Simulation summary

MgS(100) on Sb2Se3(100) by r²SCAN+rVV10 => ideal work of separation 0.31 J/m^2, shortest nearest-neighbor distance across the interface 2.74 Å, interface dipole Δ 0.07 eV
Y2HfO5 [Pnma] by r²SCAN shifted to the HSE06 gap => refractive index along the a axis at 589 nm 1.97, index of refraction for b-polarized light (589 nm) 2.00, refractive index for 589 nm light polarised parallel to the c-axis 1.96
ordered Cd0.8Zn0.2S [R3m], neutral Cd vacancy, Cd-rich by r²SCAN+rVV10 => formation energy E_f 3.9 eV
La2Rh3ZnGe4 [P-4m2] by r2SCAN meta-GGA => average net Bader charge per La atom 1.58 e, average net Bader charge per Rh atom -0.89 e, average net Bader charge per Zn atom 0.13 e, average net Bader charge per Ge atom -0.16 e